First-principles data

Task: estimate the PBEsol+DMFT result for YCo₂Si₂ (yttrium cobalt silicide) (space group #139) (at 5 GPa).
Answer: Sommerfeld coefficient γ 7.670 mJ/(mol K²)

Task: estimate the PBEsol+DMFT result for Ru₂CoAl₃ intermetallic (space group #123).
Answer: Sommerfeld coefficient γ 11.550 mJ/(mol K²)

Task: estimate the PBEsol+DMFT result for MgNbN₂ (magnesium niobium nitride) (space group #166).
Answer: Sommerfeld coefficient γ 3.068 mJ/(mol K²)

Task: estimate the PBEsol+DMFT result for VSnS2Se2 (space group P-3m1).
Answer: Sommerfeld coefficient γ 22.236 mJ/(mol K²)

Task: estimate the PBEsol+DMFT result for Ti₄C (titanium carbide) (space group #221).
Answer: Sommerfeld coefficient γ 29.520 mJ/(mol K²)

Q: What does PBEsol+DMFT give for HfRhPtAu intermetallic (space group #47)?
A: The Sommerfeld coefficient γ is 0.704 mJ/(mol K²).

Q: What does PBEsol+DMFT give for RhFe₃ intermetallic (space group #59)?
A: The Sommerfeld coefficient γ is 27.204 mJ/(mol K²).

Q: What does PBEsol+DMFT give for MnFe₃N₄ (manganese iron nitride) (space group #42)?
A: The Sommerfeld coefficient γ is 34.000 mJ/(mol K²).